{"compound": "SrCaTi₂O₆", "space_group": "Cmcm, orthorhombic", "method": "PBE", "unit cell volume (40 atoms) [Å³]": 474.3}
{"compound": "BaOs₂Si₂", "space_group": "Pnma, orthorhombic", "method": "r2SCAN", "unit cell volume (Z = 4) [Å³]": 401.8}
{"compound": "Cs₃LaV₂O₈", "space_group": "P3̄m1, trigonal", "method": "r2SCAN", "unit cell volume [Å³]": 283.1, "number of formula units Z": 1}
{"compound": "In₃GaTe₄", "space_group": "Cmcm, orthorhombic", "method": "HSE06", "unit cell volume [Å³]": 1038, "number of atoms in the cell": 32, "volume per atom [Å³]": 32.45}